Task: estimate the HSE06 + spin-orbit coupling result for n-type carriers in lead carbodiimide (PbCN2) [Pnma, orthorhombic].
Answer: S at carrier concentration 1e+18 cm⁻³ and T = 600 K -579 uV/K, S at carrier concentration 1e+19 cm⁻³ and T = 600 K -382 uV/K, S at carrier concentration 1e+20 cm⁻³ and T = 600 K -193 uV/K and S at carrier concentration 1e+21 cm⁻³ and T = 600 K -53 uV/K

Task: estimate the r2SCAN+rVV10 result for a NaCl-type ErAs(100)/cubic CaSe(100) stack (remark: this method failed a lab check: work of separation).
Answer: work of separation 1.43 J/m²

Q: What does DFT (r2SCAN) give for CuTa2Sb3 [P-4m2, tetragonal] (on the lattice of CuZr2Sb3) (remark: without LO-TO splitting)?
A: The highest phonon wavenumber at q = 0 (without LO–TO splitting) is 154 cm⁻¹.

Q: What does r2SCAN + spin-orbit coupling give for mobile holes (h⁺) in disodium diselenide (Na2Se2) [P63/mmc, hexagonal] (remark: The undoped crystal's own electrons and holes change the coefficient by 10 μV/K or more up to 10¹⁸ per cm³ at 600 K and up to 10¹⁹ at 900 K, and the second set's often at heavier doping and lower temperature too. Those values, of which some even have their sign reversed, hang on the gap, and on giving electrons and holes the same relaxation time. r2SCAN usually makes a gap too narrow. HSE06 gives these bands a gap of 1.27 eV)?
A: The S at carrier concentration 1e+19 cm⁻³ and T = 900 K is 516 uV/K, the S at carrier concentration 1e+20 cm⁻³ and T = 900 K is 365 uV/K and the S at carrier concentration 1e+21 cm⁻³ and T = 900 K is 187 uV/K.

Q: What does HISS give for Hg7Cu [Cmmm, orthorhombic]?
A: The density of states within about 0.2 eV of the Fermi energy is 0.245 states/eV per atom.

Task: estimate the DFT (r2SCAN) result for CaGeS2 [Pmc21].
Answer: mean on-site force constant Φ_ii of Ca 70 N/m, mean on-site force constant Φ_ii of Ge 115 N/m and mean on-site force constant Φ_ii of S 98 N/m

Task: estimate the r2SCAN+DMFT at 600 K with a fixed double counting result for CoNi8 [I4/mmm, tetragonal].
Answer: spectral weight on magnetic ions normalised to the total at the poorer edge of the DMFT energy gap, assigned 0 if there is no gap or a broad band sets it 0.00 % and site-averaged persistent magnetic moment μ_Co in DMFT 1.07 μB

Task: estimate the r2SCAN with HSE06 band edges result for Zr on La's site in H-LaBO3 [P21/m] (in the growth that favours it most) (remark: further charges may be stable).
Answer: defect formation energy ΔH_D,q (q = +1, E_F = E_V) -2.53 eV, defect formation energy ΔH_D,q (q = 0, E_F = E_V) 2.35 eV, defect formation energy ΔH_D,q (q = -1, E_F = E_V) 7.73 eV, defect formation energy ΔH_D,q (q = -2, E_F = E_V) 13.43 eV and defect formation energy ΔH_D,q (q = -3, E_F = E_V) 18.73 eV